formula	space group	method	result
tetragonal BaMg₂Sb₂	I4/mmm, #139	MACE-MPA-0 (machine-learned potential)	unit cell volume 314.9 Å³; number of formula units Z 2
Cr6Rh5Pt	Immm	r2SCAN	unit cell volume (Z = 2) 329.3 Å³
rhombohedral Bi₂PbSnO₆	R3̄, #148	BLYP	unit cell volume (hexagonal axes, 30 atoms) 544.6 Å³; volume per atom 18.15 Å³
tetragonal Ca₂Cu₃Ga₄Al	P4̄m2, #115	r2SCAN	unit cell volume (10 atoms) 178.3 Å³
tetragonal Ac₂ThO₄I₂	I4/mmm, #139	r2SCAN+rVV10	unit cell volume 420.3 Å³; number of formula units Z 2; volume per atom 23.35 Å³
tetragonal MnGeS₂	P4/mmm, #123	r2SCAN+rVV10	unit cell volume 72.32 Å³; number of atoms in the cell 4; volume per atom 18.08 Å³
CeCuAsN	P4/nmm	r2SCAN	unit cell volume (Z = 2) 134.0 Å³
SnGeSi4	Imm2	PBE	unit cell volume 278.8 Å³; number of atoms in the cell 12
orthorhombic Pb₂GeSi₇	Imm2, #44	r2SCAN	unit cell volume 474.7 Å³; number of formula units Z 2
hexagonal CaAuSb	P6₃mc, #186	r2SCAN+rVV10	unit cell volume (Z = 2) 146.3 Å³; volume per atom 24.38 Å³
BaZr(BO3)2	R-3c	r2SCAN	unit cell volume (hexagonal axes) 789.0 Å³; number of atoms in the cell 60
tetragonal TlSe	-	PBEsol	unit cell volume (Z = 8) 439.6 Å³; volume per atom 27.47 Å³
Y2ScN3	C2/m	r2SCAN	unit cell volume (Z = 4) 325.9 Å³
monoclinic MnZnSb	P2₁/m, #11	r2SCAN+rVV10	unit cell volume (6 atoms) 111.1 Å³; volume per atom 18.51 Å³
Hf5VFe4	P4/mmm	r2SCAN	unit cell volume (10 atoms) 160.8 Å³
rhombohedral Mg₃Pd₂In₂	R3̄m, #166	r2SCAN	unit cell volume (hexagonal axes, 21 atoms) 402.6 Å³
Mo2CrTiN4	P-3m1	r2SCAN+rVV10	unit cell volume (Z = 1) 75.16 Å³; volume per atom 9.395 Å³
orthorhombic BaSi	Cmcm, #63	r2SCAN	unit cell volume (Z = 4) 253.0 Å³; volume per atom 31.62 Å³
orthorhombic Mn₃Pt	Pmmn, #59	r2SCAN	unit cell volume (8 atoms) 116.7 Å³; volume per atom 14.59 Å³
Na2PdNpO6	R-3	r2SCAN	unit cell volume (hexagonal axes, Z = 3) 366.6 Å³
BaHgCrF4	I-4m2	r2SCAN+U	unit cell volume (Z = 2) 263.9 Å³
trigonal Ba₄Ni₅Ti₄O₂₀	P3m1, #156	r2SCAN+U	unit cell volume 394.3 Å³; number of formula units Z 1
cubic ScRhCuAl	F4̄3m, #216	r2SCAN	unit cell volume (16 atoms) 237.8 Å³
hexagonal La₂O₃	P3̄m1, #164	PBEsol	unit cell volume 79.69 Å³; number of atoms in the cell 5